{"compound": "SrLaPd2As2", "space_group": "Imm2", "method": "SevenNet-0 (machine-learned potential)", "unit cell volume [Å³]": 559.7, "number of atoms in the cell": 24}
{"compound": "Ti₃Pt₂Zn", "space_group": "Pmma, orthorhombic", "method": "r2SCAN meta-GGA", "unit-cell volume [Å³]": 184.4, "number of formula units Z": 2}
{"compound": "CsCo3O6", "space_group": "C2", "method": "r²SCAN+U", "unit cell volume [Å³]": 289.8, "number of atoms in the cell": 20, "volume per atom [Å³]": 14.49}
{"compound": "Ba₄Al₃Si₃H₄", "space_group": "R3m, rhombohedral", "method": "r²SCAN+rVV10", "cell volume (hexagonal axes, 42 atoms) [Å³]": 906.8, "volume per atom [Å³]": 21.59}
{"compound": "Ba₂Ag₅LaSe₅S", "space_group": "Cm, monoclinic", "method": "SevenNet-0 (machine-learned potential)", "cell volume [Å³]": 747.9, "number of atoms in the cell": 28}
{"compound": "indium tantalate", "space_group": "C2/c, monoclinic", "method": "r2SCAN meta-GGA", "conventional cell volume (24 atoms) [Å³]": 281.3}
{"compound": "germania", "space_group": "C2/m, monoclinic", "method": "optPBE-vdW", "cell volume [Å³]": 1550, "number of formula units Z": 24, "volume per atom [Å³]": 21.52}
{"compound": "BaVAg₆", "space_group": "Pm, monoclinic", "method": "r2SCAN meta-GGA", "volume of the conventional unit cell [Å³]": 1350, "number of atoms in the cell": 64}
{"compound": "C15 LuIr₂", "method": "r²SCANh", "volume of the unit cell (Z = 8) [Å³]": 413.5}
{"compound": "AuSn5Sb4", "space_group": "I4/mmm", "method": "r2SCAN meta-GGA", "unit cell volume [Å³]": 554.1, "number of atoms in the cell": 20}
{"compound": "In₂Ga₂PSbAsN", "space_group": "Pm, monoclinic", "method": "HSE06 hybrid DFT", "cell volume [Å³]": 181.4, "number of atoms in the cell": 8}
{"compound": "CaLuScO₄", "space_group": "Cmc2₁, orthorhombic", "method": "DFT (PBEsol)", "unit cell volume [Å³]": 346.6, "number of formula units Z": 4}